{"compound": "HfZrTi2Pd4Cu4In4", "space_group": "I-42m", "method": "DFT-PBEsol", "unit cell volume (32 atoms) [Å³]": 513.4, "volume per atom [Å³]": 16.04}
{"compound": "GaBAs2", "space_group": "P-4m2", "method": "DFT-PBEsol", "volume of the unit cell [Å³]": 71.33, "number of atoms in the cell": 4, "volume per atom [Å³]": 17.83}
{"compound": "scheelite-type PbWO4", "space_group": "I41/a", "method": "PET-MAD (a learned potential that was trained on r²SCAN), at its own relaxed structure and not DFT's", "cell volume V (Z = 4) [Å³]": 359.3, "volume per atom [Å³]": 14.97}
{"compound": "ordered CuMnAs0.5Sb0.5", "space_group": "P4mm", "method": "PET-OMat-S (machine-learned potential)", "cell volume (6 atoms) [Å³]": 97.03}
{"compound": "AgCoP", "space_group": "F-43m", "method": "MACE-MPA-0 (machine-learned potential)", "unit cell volume (12 atoms) [Å³]": 177.1}
{"compound": "PdTiS2", "space_group": "R-3m", "method": "DFT-r2SCAN", "unit cell volume (hexagonal axes) [Å³]": 219.6, "number of formula units Z": 3}
{"compound": "ordered CaMgAu2Al0.5Ga0.5", "space_group": "C222", "method": "WC", "volume of the conventional unit cell [Å³]": 421.2, "number of atoms in the cell": 20, "volume per atom [Å³]": 21.06}
{"compound": "Mg5Po3Te2", "space_group": "Cmc21", "method": "r²SCAN+rVV10", "unit cell volume (40 atoms) [Å³]": 1406}
{"compound": "RhNiP", "space_group": "P4/nmm", "method": "MACE-MPA-0 (machine-learned potential)", "cell volume V [Å³]": 72.55, "number of atoms in the cell": 6, "volume per atom [Å³]": 12.09}
{"compound": "CsCl-type LaIn", "method": "DFT-r2SCAN", "unit cell volume (Z = 1) [Å³]": 62.03}
{"compound": "Ti2SnN", "space_group": "P63/mmc", "method": "DFT-r2SCAN", "unit cell volume [Å³]": 115.7, "number of atoms in the cell": 8, "volume per atom [Å³]": 14.46}
{"compound": "Be2Al3As3I4", "space_group": "C2221", "method": "HSE06+D3", "conventional cell volume [Å³]": 1251, "number of atoms in the cell": 48}